Formula; Space group; Theory; Result
K₄Y₃NpSe₈; R3̄m; HSE; calculated electronic band gap 2.06 eV
Hf₂TaZn; P4/mmm; r²SCAN; "NN Hf–Zn separation 2.88 Å; NN Hf–Ta separation 2.97 Å"
Sc3ZrP4; Cmmm; r²SCAN; "ωp 4.26 eV; RMS Fermi velocity 7.82 ×10⁵ m/s; product of electrical resistivity ρ and carrier mean free path λ 21.4 ×10⁻¹⁶ Ω m²; ωp,min 4.23 eV; max. plasma freq. 4.30 eV; resistivity–mean free path product along the best axis 21.0 ×10⁻¹⁶ Ω m²"
NaGdP2S6; P-1; HSE; calculated electronic band gap 3.49 eV